DFT results

HSE06@PBE run on 2H-SnS2 in P-3m1, -2.4% biaxial strain in the (0001) plane, other dimensions held finished: calculated VBM–CBM gap = 2.1 eV [lab value: unstrained SnS2 (P-3m1): band gap 2.2 eV (298 K, direct)]
GW (G₀W₀@PBE) run on ZnO in F-43m, +1.5% biaxial strain in the (001) plane finished: calculated VBM–CBM gap = 1.7 eV [lab value: unstrained ZnO (zinc blende, F-43m): band gap 3.27 eV]
HSE06@PBE run on rock-salt CsH in Fm-3m finished: calculated VBM–CBM gap = 3.1 eV [lab value: band gap 4.4 eV (at zero pressure)]
r²SCAN run on Cr2TiS4 in Cm finished: calculated VBM–CBM gap = 0.0 eV
HSE06+D3 run on LiCuO2 in R-3m finished: calculated VBM–CBM gap = 2.5 eV
revPBE run on sinoite (Si2N2O), +3% uniaxial strain along [010], other dimensions held finished: calculated VBM–CBM gap = 5.1 eV
HSE06 run on TaNbO5 in I4/mmm finished: calculated VBM–CBM gap = 2.6 eV
HSE06 run on Bi2TaO4(AsO4) in I-4 finished: calculated VBM–CBM gap = 4.6 eV
r²SCAN run on Lu3Pd2PtPb3 in P-62m finished: calculated VBM–CBM gap = 0.0 eV
PBEsol run on HfB2 in P6/mmm, on the lattice of AlB2 finished: calculated VBM–CBM gap = 0.0 eV [lab value: unstrained HfB2 (P6/mmm): band gap 0 eV (a metal, no gap)]
HSE06 run on defect chalcopyrite ZnAl2Se4 finished: calculated VBM–CBM gap = 3.3 eV [lab value: band gap 3.68 eV (single crystal, 10 K, direct, from A exciton series limit, E||c, excitonic reflection spectra)]
HSE06 run on LiUSiO5 in Cc finished: calculated VBM–CBM gap = 4.0 eV
LDA run on defect chalcopyrite CdAl2S4 in I-4 finished: calculated VBM–CBM gap = 2.4 eV [lab value: band gap 4.2 eV (tetragonal, approximate)]
DD-r²SCANH run on cotunnite-type CaH2 finished: calculated VBM–CBM gap = 5.1 eV
r²SCAN run on Ti6CO2 in P-31m finished: calculated VBM–CBM gap = 0.0 eV
revPBE run on GaBAs2 in R3m, -1.5% biaxial strain in the (0001) plane finished: calculated VBM–CBM gap = 0.2 eV
HSE06@PBE run on KH in Fm-3m finished: calculated VBM–CBM gap = 4.5 eV
PBEsol run on MgZnO2 in P3m1, +1% biaxial strain in the (0001) plane finished: calculated VBM–CBM gap = 1.7 eV [lab value: Mg0.5Zn0.5O (alloy): band gap 4.5 eV (film, metastable solid solution)]
HSE06@PBE run on carobbiite (KF) finished: calculated VBM–CBM gap = 8.4 eV [lab value: band gap 10.7 eV (rocksalt)]
PBEsol run on Sc3InB in Pm-3m, on the lattice of Sc3InN finished: calculated VBM–CBM gap = 0.0 eV
r²SCAN+rVV10 run on LiAlCl4 in I-4 finished: calculated VBM–CBM gap = 6.3 eV
HSE06 run on Ba2HgMoO6 in Fm-3m finished: calculated VBM–CBM gap = 3.4 eV
HSE06 run on Rb2P3 in Fmmm finished: calculated VBM–CBM gap = 1.4 eV
HSE06 run on Mg(OH)2 in Cm finished: calculated VBM–CBM gap = 6.4 eV